According to rev-vdW-DF2, AlSI (space group #29) has a ΔH$_f$ of -0.94 eV/atom.